First-principles data

formula & space group & case & method & remark & result \\
\hline
Co(VO)$_{2}$(PO$_{4}$)$_{2}$ & P2$_{1}$/c & - & r2SCAN+U & - & phonon free energy at 50 K 89 meV/atom; phonon free energy at 100 K 88 meV/atom; phonon free energy at 200 K 82 meV/atom; phonon free energy at 298 K 69 meV/atom; phonon free energy at 600 K -2 meV/atom; phonon free energy at 1000 K -148 meV/atom \\
BiCrO3 & C2/c & - & DFT-HSE06 & - & electronic dielectric constant 6.07; optical index n 2.46; Δn 0.067; normal-incidence reflectance below the band gap 0.179; electronic polarizability 8.93 Å³ per formula unit \\
AlNbO4 & I41md & - & DFT-PBEsol & - & aggregate compressional wave velocity V$_{P}$ 8.629 km/s; polycrystalline shear wave velocity 4.730 km/s; θ$_{D}$ from elastic constants 722.0 K \\
NaMg$_{2}$AlS$_{4}$ & I-42m & (100)-plane biaxial strain: -2.4% & DFT-r2SCAN & - & frequency of the lowest Γ-point optical mode (negative values denote imaginary frequencies) 113.6 cm⁻¹; mean high-frequency relative permittivity 3.772; direction-averaged n(0) 1.942 \\
SrTa$_{2}$O$_{6}$ & P4/mmm & - & MACE-MPA-0 (machine-learned potential) & - & bulk modulus K 192 GPa \\
Al$_{5}$Sb$_{3}$Te$_{3}$ & Pmm2 & - & r2SCAN+rVV10 and r2SCAN & signs depend on the cell's orientation & e$_{15}$ -0.10 C/m²; e$_{24}$ -0.12 C/m²; e$_{31}$ -0.09 C/m²; e$_{32}$ -0.04 C/m²; e$_{33}$ -0.05 C/m² \\
La2O2Se & P-3m1 & holes & r2SCAN with spin–orbit coupling & - & thermopower at 600 K for a doping level of 1e+18 cm⁻³ 623 uV/K; thermopower at 600 K for a doping level of 1e+19 cm⁻³ 426 uV/K; thermopower at 600 K for a doping level of 1e+20 cm⁻³ 236 uV/K; thermopower at 600 K for a doping level of 1e+21 cm⁻³ 93 uV/K \\
rock-salt RbI & - & Rb diffusion via vacancies, singly negative & RPA+ on r2SCAN's orbitals & - & activation energy for one nearest-neighbor hop (5.23 Å) 0.63 eV \\
SrRh2GaSn & P4/nmm & - & DFT-r2SCAN & - & density of states at the Fermi level with spin-orbit coupling 0.46 per eV per atom \\
Co$_{2}$Se$_{3}$ & R-3c & - & DFT-r2SCAN & - & ħω_p 1.19 eV; rms band velocity at the Fermi level 2.06 ×10⁵ m/s; bulk resistivity × electron mean free path 79.2 ×10⁻¹⁶ Ω m²; minimum unscreened plasma frequency 1.15 eV; ω$_{p}$,max 1.26 eV; ρλ product along the best axis 71.5 ×10⁻¹⁶ Ω m² \\
Mg$_{2}$Sn$_{5}$ & Pmmn & - & DFT-r2SCAN & - & CIELAB lightness L* 91; CIE 1976 a* coordinate 1; CIELAB yellow-blue coordinate b* 0.00; C*$_{ab}$ 1 \\
Mg$_{4}$PtAg & C2/m & - & DFT-r2SCAN & - & nearest-neighbour bond length d(Mg–Pt) 2.72 angstrom; nearest-neighbour bond length d(Mg–Ag) 2.83 angstrom \\
Sr$_{3}$Pt$_{2}$O$_{6}$ & C2/c & (001) surface, Sr termination above O, from the bulk band edges & DFT-HSE06 & - & surface IP 4.11 eV \\
Ca3Al2As4 & C2/c & V on Al's site & r2SCAN with HSE06 band edges & - & (+/0) CTL above the VBM 0.18 eV; (+/0) CTL below the CBM 1.55 eV; (0/-) CTL above the VBM 1.05 eV; (0/-) CTL below the CBM 0.68 eV; (-/2-) CTL above the VBM 1.57 eV; (-/2-) CTL below the CBM 0.16 eV \\
VO & Pmmn & T = 300 K & r2SCAN+U & - & lattice thermal conductivity along the a axis within a single 100 nm grain 39 W/m·K; lattice thermal conductivity κ$_{L}$ of an individual 100 nm crystallite along the b axis 32 W/m·K; lattice thermal conductivity along the c axis within a single 100 nm grain 27 W/m·K \\
BaMgZn$_{2}$ & Amm2 & - & r2SCAN+SOC & - & V/N 27.7 Å³/atom \\
Al$_{4}$P$_{2}$AsSb & R3m & (0001)-plane biaxial strain: +1.5% & DFT-HSE06 & - & theoretical E$_{g}$ 1.06 eV \\
GdY$_{3}$O$_{6}$ & C2 & - & DFT-r2SCAN & - & O 2p electron count per atom (filled states) 4.9; barycentre of the filled part of the O 2p band referenced to the valence band edge E$_{v}$ -1.47 eV \\
Ti$_{6}$AuSb$_{2}$ & P-62m & - & DFT-r2SCAN & - & unscreened intraband plasma energy 2.67 eV; unscreened plasma energy (minimum over polarisation directions) 1.40 eV; lowest plasmon energy ħω_pl 16.51 eV; plasmonic quality factor −ε$_{1}$/ε$_{2}$ at 633 nm 0.08; solar absorptance of an opaque sample 43 %; daylight transmission at 10 nm thickness 25 % \\
PbO & Pnma & electrons & HSE06 with spin–orbit coupling & - & max. power factor/τ (T = 300 K) 9.2 ×10¹⁰ W/(m K² s); max. power factor/τ (T = 600 K) 28 ×10¹⁰ W/(m K² s); max. power factor/τ (T = 900 K) 49 ×10¹⁰ W/(m K² s) \\
InAl$_{3}$P$_{3}$Bi & P3m1 & pressurized to 4.5 GPa & DFT-HSE06 & - & frequency of the lowest Γ-point optical mode (negative values denote imaginary frequencies) 35.59 cm⁻¹ \\
In$_{4}$SnTe$_{3}$ & I4/mcm & - & r2SCAN+rVV10 & - & reflectance at 450 nm 65 %; reflectance at 550 nm 65 %; reflectance at 633 nm 67 %; reflectance at 650 nm 67 % \\
YMnCo$_{3}$B & P6/mmm & - & r2SCAN with spin–orbit coupling & - & m$_{orb}$(Co) for M ∥ c 0.069 μ_B; Co orbital moment for magnetization along the a axis 0.063 μ_B \\
Ta$_{2}$Co$_{2}$InSb & P-4m2 & - & DFT-HSE06 & - & theoretical E$_{g}$ 0.81 eV \\